First-principles data

Q: What does r2SCAN+rVV10 give for L12 PdCu3 (Pm-3m)?
A: The net moment is 0.00 μB/formula unit.

Q: What does r2SCAN+rVV10 give for KCuMoS4 (I-4, tetragonal)?
A: The net moment is 0.00 μB/formula unit.

Task: estimate the r2SCAN+rVV10 result for Nb2B2C (R-3m).
Answer: net moment 0.00 μB/formula unit

Q: What does r2SCAN give for KRhTlH7 (Cm, monoclinic)?
A: The net moment is 0.00 μB/formula unit.

Task: estimate the r2SCAN result for Co2NiCu2 (P3m1, trigonal) (remark: another spin order may be lower).
Answer: net moment 4.26 μB/formula unit

Task: estimate the r2SCAN+U result for Na3VO4 (Pmn21, orthorhombic).
Answer: net moment 0.00 μB/formula unit

Task: estimate the r2SCAN result for Sr3Fe2O7 (I4/mmm, tetragonal).
Answer: net moment 0.00 μB/formula unit

Task: estimate the r2SCAN result for Ba2ThMn2Sb4 (C2/m, monoclinic).
Answer: net moment 0.00 μB/formula unit